1. BaCuFeO5Tm in P4mm, No. 99: PBEsol, harmonic top of the phonon spectrum by PBEsol 610 cm⁻¹, most imaginary phonon (negative, or 0 if there is none) by PBEsol 0 cm⁻¹, lowest optical phonon at Γ (negative if imaginary) by PBEsol 80 cm⁻¹